| Compound | Symmetry | Functional | Reflectivity at 450 nm [%] | Reflectivity at 550 nm [%] | Reflectivity at 633 nm [%] | Reflectivity at 650 nm [%] |
|---|---|---|---|---|---|---|
| SrIn<sub>6</sub>Sn<sub>4</sub> | P-6m2 | r2SCAN | 75 | 73 | 74 | 74 |
| ScRuIn<sub>3</sub> | Pm-3m | r2SCAN | 46 | 49 | 50 | 52 |
| Y<sub>6</sub>InAs<sub>2</sub>Te<sub>3</sub> | C2/m | r²SCAN+rVV10 | 31 | 28 | 29 | 29 |
| Pd<sub>4</sub>P | I4<sub>1</sub>/a | r2SCAN | 50 | 52 | 62 | 62 |
| In2SnSe4 | C2/m | r²SCAN+rVV10 | 38 | 36 | 34 | 34 |
| Y<sub>2</sub>Au<sub>2</sub>Zn<sub>3</sub> | C2/m | r2SCAN | 53 | 59 | 65 | 66 |
| Ca<sub>2</sub>PtZn<sub>4</sub>Ga<sub>3</sub> | P-4m2 | r2SCAN | 54 | 65 | 61 | 62 |
| AuRhSe<sub>4</sub> | C2/m | r2SCAN | 53 | 57 | 57 | 57 |
| TaW4Mo5 | P4/mmm | r2SCAN | 55 | 54 | 58 | 59 |
| LaIrSbO | P4/nmm | r2SCAN | 32 | 42 | 41 | 39 |
| Ta<sub>5</sub>Ga<sub>2</sub>Si | I4/mcm | r2SCAN | 45 | 48 | 51 | 52 |
| CaPtZnGe<sub>2</sub> | I-4m2 | r2SCAN | 49 | 41 | 42 | 41 |